DFT results

Calculations on the (010) Ag2InSbS4 surface (space group No. 31) (top layer Ag2S2, then Sb, from the bulk band edges) with HSE06 hybrid DFT yield an E_vac − E_VBM of 6.3 eV. Calculations on the (010) surface of C8H24F6N7NiP (space group P-1) (ending in 2 H over H and C3H, from the bulk band edges) with HSE06 hybrid DFT yield an E_vac − E_VBM of 5.3 eV. Calculations on the (110) Cu2ZnSiTeS3 surface (space group No. 8) (top layer half a plane of Zn, then Te, from the bulk band edges) with r2SCAN meta-GGA yield an E_vac − E_VBM of 4.4 eV. With r2SCAN meta-GGA, we obtain for a (100) film of MgZn3O4 (thickness ≈ 11 Å, Cd substituted for the outermost Zn) an E_vac − E_VBM of 3.5 eV. Calculations on the (100) CaSnO2S surface (space group No. 99) (top layer SnOS, then CaO, from the bulk band edges) with r2SCAN meta-GGA yield an E_vac − E_VBM of 6.9 eV. With DFT (PBEsol), we obtain for Sc(Bi)× in a sheet of ScBiTe3 (35-atom supercell) (remark: doubtful) an E_vac − E_VBM of 5.8 eV. With HSE06 hybrid DFT, we obtain for the (110) zircon-type HoPO4 surface (top layer 2 O, then HoP, from the bulk band edges) (remark: 4f levels left out) an E_vac − E_VBM of 9.1 eV. With HSE06 hybrid DFT, we obtain for the (010) Sr3Al4O9 surface (space group No. 2) (top layer O, then Al, from the bulk band edges) an E_vac − E_VBM of 7.4 eV. With r²SCAN+U, we obtain for the (001) face of piemontite (Ca2MnAl2Si3O12(OH)) (top layer Ca (out of CaO), then 2 O, 2 O (out of O2H), SiO, Si, Mn, O, CaO, O, O, Si, 2 O, 2 Al, 2 O, Si, O, O, CaO, O, Mn, Si, SiO, O2H, 2 O, O, CaO and 2 Al, from the bulk band edges) an E_vac − E_VBM of 5.8 eV. With r²SCAN+rVV10, we obtain for the (20-1) CsEu2F7 surface (space group No. 12) an E_vac − E_VBM of 6.2 eV. With HSE06 hybrid DFT, we obtain for the (100) CaLa2Se4 surface (space group No. 122) (top layer half a plane of Se, then La, 2 Se and 2 La, from the bulk band edges) an E_vac − E_VBM of 5.2 eV. Calculations on the (010) Hg2ZnTe3 surface (space group No. 9) (top layer Te, then HgZnTe, from the bulk band edges) with r²SCAN+rVV10 yield an E_vac − E_VBM of 5.1 eV. Calculations on the (102) surface of Be2GeSiN4 (space group I-4) (ending in Be2GeSiN4 over Be2GeSiN4, from the bulk band edges) with r2SCAN meta-GGA yield an E_vac − E_VBM of 6.8 eV. With r2SCAN meta-GGA, we obtain for the (31-2) SrRuO3 surface (space group No. 12) (top layer SrRuO3, then SrRuO3, from the bulk band edges) an E_vac − E_VBM of 3.7 eV. With HSE06 hybrid DFT, we obtain for the (120) Li2ZnSiO4 surface (space group No. 31) (top layer Li, then O, Zn, half a plane of O and LiO, from the bulk band edges) an E_vac − E_VBM of 7.1 eV. With r2SCAN meta-GGA, we obtain for the (1-10) ZnAl2SeS3 surface (space group No. 1) (top layer half a plane of AlSeS, then ZnAlS2, from the bulk band edges) an E_vac − E_VBM of 7.2 eV.